Simulation summary

At the r2SCAN+rVV10 with HSE06 band edges level, a Cd_Er center in orthorhombic CsErCdTe3 (space group Cmcm) (remark: further charges may be stable) shows a non-4f unpaired-electron count for net charge 0 of 1 and a non-4f unpaired-electron count for net charge -1 of 0.00.
At the r2SCAN with HSE06 band edges level, a Pr_Sr center in monoclinic Sr3Al2P4 (space group C2/c) (Wyckoff 4e, x = 0, y = 0.1, z = 0.25) (remark: further charges may be stable) shows a non-4f unpaired-electron count for net charge +1 of 0.00 and a non-4f unpaired-electron count for net charge 0 of 1.